Computed values

compound  symmetry  theory  result
CuLiMgSSiTe₃  P1  rSCAN  calculated lowest direct bandgap 1.496 eV
NbPd₁₄Ag intermetallic  P4/mmm  DFT-r2SCAN  plasma frequency 3.94 eV; root mean square (RMS) electron velocity on the Fermi surface 3.39 ×10⁵ m/s; ρ·λ 12.7 ×10⁻¹⁶ Ω m²; smallest principal plasma frequency 3.39 eV; plasma frequency along the direction where it is highest 4.19 eV; best-axis ρλ 12.0 ×10⁻¹⁶ Ω m²